{"compound": "IOF3", "space_group": "P212121", "method": "r²SCAN+rVV10 and r²SCAN", "wavenumber of the most intense Raman band [1/cm]": 601, "area fraction of the most intense Raman line in per cent": 22, "Raman efficiency of the strongest peak [×10⁻⁹ per cm per sr]": 400, "Raman efficiency summed over all modes [×10⁻⁹ per cm per sr]": 1800, "average electronic dielectric constant": 2.96}
{"compound": "Tl₂MnCl₄", "space_group": "P2₁/m, monoclinic", "method": "r²SCAN+rVV10", "formation energy from the elements [eV atom⁻¹]": -1.39}
{"compound": "Co₂PdBi", "space_group": "P3, trigonal", "method": "r²SCAN+rVV10", "formation energy from the elements [eV atom⁻¹]": -0.02}
{"compound": "CsHg₂InCl₄", "space_group": "P1, triclinic", "method": "r²SCAN+rVV10", "electron effective mass m_n* (density of states) [m₀]": 2.2, "effective conduction band density of states (300 K) [cm⁻³]": 7.9e+19, "splitting between the lowest and second-lowest conduction bands [eV]": 0.87, "effective mass of a hole (m*_h) [m₀]": 1.2, "m_dh* [m₀]": 1.8, "300 K effective density of valence-band states N_V [cm⁻³]": 5.9e+19}
{"compound": "Mg₄Zn₃Ga₄", "space_group": "P2/m, monoclinic", "method": "DFT (r2SCAN)", "reflectivity at 450 nm [%]": 74, "reflectivity at 550 nm [%]": 80, "reflectivity at 633 nm [%]": 76, "reflectivity at 650 nm [%]": 75}
{"compound": "Y₃SbSe₂", "space_group": "Immm, orthorhombic", "method": "MACE-MPA-0 (machine-learned potential)", "lowest zone-centre optic mode frequency (negative when imaginary) [1/cm]": 54.23}
{"compound": "Mn₃Sn(PO₄)₆", "space_group": "P1, triclinic", "method": "hybrid DFT (HSE06)", "magnitude of the largest Mn magnetic moment within atomic spheres [μ_B]": 2.58, "magnitude of the largest O magnetic moment within atomic spheres [μ_B]": 0.20}
{"compound": "NaZn₂(HPO₄)(PO₄)", "space_group": "P1̄, triclinic", "system": "holes", "method": "r²SCAN + SOC", "remark": "The holes are so heavy that they may hop rather than move in bands, which the calculation assumes", "Seebeck coefficient at 900 K and a carrier concentration of 1e+18 cm⁻³ [μV K⁻¹]": 823, "Seebeck coefficient at 900 K and a carrier concentration of 1e+19 cm⁻³ [μV K⁻¹]": 625, "Seebeck coefficient at 900 K and a carrier concentration of 1e+20 cm⁻³ [μV K⁻¹]": 426, "Seebeck coefficient at 900 K and a carrier concentration of 1e+21 cm⁻³ [μV K⁻¹]": 228}
{"compound": "Ti2Co2Pt2ZnAl", "space_group": "P-4m2", "method": "DFT (r2SCAN)", "zz component of the Co electric-field-gradient tensor in its principal axis system [×10²¹ V/m²]": 0.39, "abs(C_Q) for Co [MHz]": 3.97, "highest ν_NQR(Co) [MHz]": 0.851, "zz component of the Zn electric-field-gradient tensor in its principal axis system [×10²¹ V/m²]": 0.07, "η_Q(Zn)": 0.00}
{"compound": "P6/mmm YGa2(10-11) on Pmmn Cu3Sn(001)", "method": "r²SCAN+rVV10", "work of separation (WoS) [J m⁻²]": 2.05, "shortest nearest-neighbor distance across the interface [Å]": 2.37, "contact potential difference [eV]": -0.465}
{"compound": "Rb₂CaH₄", "space_group": "I4/mmm, tetragonal", "system": "electrons", "method": "HSE06 + SOC", "Seebeck coefficient at 600 K and a carrier concentration of 1e+18 cm⁻³ [μV K⁻¹]": -667, "Seebeck coefficient at 600 K and a carrier concentration of 1e+19 cm⁻³ [μV K⁻¹]": -469, "Seebeck coefficient at 600 K and a carrier concentration of 1e+20 cm⁻³ [μV K⁻¹]": -271, "Seebeck coefficient at 600 K and a carrier concentration of 1e+21 cm⁻³ [μV K⁻¹]": -91}
{"compound": "Mg₂SeS", "space_group": "P3m1, trigonal", "system": "Mg-site Mn, Wyckoff site 1b, x = 1/3, y = 2/3, z = 0.48", "method": "r²SCAN with HSE06 band edges", "E_ZPL (electron capture, initial charge +1) [eV]": 3.34, "reorganization energy for electron capture by the q = +1 defect [eV]": 0.42, "average vibrational quantum for electron capture by a centre of charge +1 [meV]": 33, "vertical emission energy for radiative electron capture by the +1 state [eV]": 2.92}